Computed values

| crystal | space group | system | theory | remark | result |
|---|---|---|---|---|---|
| β-GaS | - | F substitutional on S, in the growth that favours it most | r2SCAN+rVV10 with HSE06 band edges | - | formation energy with Fermi level at valence band top (charge +1) 0.57 eV; formation energy with Fermi level at valence band top (charge 0) 1.77 eV; formation energy with Fermi level at valence band top (charge -1) 3.08 eV |
| ordered Cd₀.₂Zn₀.₈Se₀.₈S₀.₂ | No. 44 | H interstitial defect, in the growth that favours it most | r2SCAN with HSE06 band edges | - | formation energy with Fermi level at valence band top (charge +1) 0.58 eV; formation energy with Fermi level at valence band top (charge -1) 4.08 eV |
| BaHf₂O₅ | No. 12 | O monovacancy, site 4i at 0.3 0 0.62, in the growth that favours it most | r2SCAN with HSE06 band edges | further charges may be stable | formation energy with Fermi level at valence band top (charge +2) -6.58 eV; formation energy with Fermi level at valence band top (charge +1) -3.12 eV; formation energy with Fermi level at valence band top (charge 0) 1.25 eV |
| As₂K₄Zn | No. 166 | O substitutional on As, in the growth that favours it most | r2SCAN+rVV10 with HSE06 band edges | further charges may be stable | formation energy with Fermi level at valence band top (charge +1) -0.25 eV; formation energy with Fermi level at valence band top (charge -1) 2.98 eV |